Compound & Symmetry & Method & Drude plasma frequency [eV] & Root mean square (RMS) electron velocity on the Fermi surface [×10⁵ m/s] & Interconnect figure of merit ρλ [×10⁻¹⁶ Ω m²] & Plasma frequency along the direction where it is lowest [eV] & Maximum Drude plasma frequency [eV] & Figure of merit ρλ along the optimal transport axis [×10⁻¹⁶ Ω m²] \\
\hline
K2Zn3RhF12 & C2/m & r2SCAN & 0.48 & 0.82 & 225 & 0.18 & 0.60 & 155 \\
Sc$_{4}$RhAg$_{2}$In & R$\bar{3}$m, #166 & r2SCAN & 3.89 & 4.20 & 14.3 & 3.51 & 4.07 & 13.1 \\